First-principles data

PET-MAD-S 1.6+D3(BJ) (machine-learned potential) run on ordered RbBSe2.25S0.75 [No. 1] finished: volume of the unit cell (20 atoms) = 504.6 Å³
PW91 run on B2 NiAl [Pm-3m] finished: volume of the unit cell = 24.22 Å³, number of atoms in the cell = 2, volume per atom = 12.11 Å³
DFT-PBEsol run on Al2O4Zn spinel finished: volume of the unit cell = 531.0 Å³, number of formula units Z = 8
DFT-r2SCAN run on MgNiZnSi [P63mc] finished: volume of the unit cell (Z = 2) = 113.0 Å³, volume per atom = 14.13 Å³
DFT-r2SCAN run on Al2Ru2Sc [No. 127] finished: volume of the unit cell (Z = 2) = 151.4 Å³
optB86b-vdW run on ordered Hf0.5Ti0.5C [No. 65] finished: volume of the unit cell = 94.70 Å³, number of atoms in the cell = 8
r2SCAN+rVV10 run on AgAuBi2S4 [No. 15] finished: volume of the unit cell (Z = 4) = 743.0 Å³, volume per atom = 23.22 Å³
DFT-r2SCAN run on Co3Mo2Rh3 [No. 187] finished: volume of the unit cell = 104.2 Å³, number of atoms in the cell = 8
DFT-r2SCAN run on Cu4STe5 [No. 59] finished: volume of the unit cell = 467.0 Å³, number of formula units Z = 2, volume per atom = 23.35 Å³
r2SCAN+rVV10 run on CrGaMoTe4 [No. 12] finished: volume of the unit cell = 2940 Å³, number of formula units Z = 16
DFT-PBEsol run on V [Fd-3m] finished: volume of the unit cell = 322.5 Å³, number of atoms in the cell = 24, volume per atom = 13.44 Å³
MACE-MPA-0 (machine-learned potential) run on Ba3EuO10Ti4 [No. 139] finished: volume of the unit cell (Z = 2) = 531.2 Å³
PET-OMat-S (machine-learned potential) run on CdInRh2 [No. 123] finished: volume of the unit cell = 67.57 Å³, number of atoms in the cell = 4
DFT (LDA) run on LiAgGa2Te4 [I-4] finished: volume of the unit cell (16 atoms) = 455.4 Å³
r2SCAN+rVV10 run on Hf4SnSe5Te5 [P3m1] finished: volume of the unit cell = 425.7 Å³, number of atoms in the cell = 15
MACE-MPA-0 (machine-learned potential) run on PdSe [No. 194] finished: volume of the unit cell = 76.52 Å³, number of formula units Z = 2, volume per atom = 19.13 Å³